Calculated properties

KRh2P2 [I4/mmm], (001) surface, another cut
functional: GGA-PBE
surface energy: 0.50 J/m²

Ba2Rh (311) [Fm-3m, #225]
functional: r²SCAN+rVV10
surface energy: 0.59 J/m²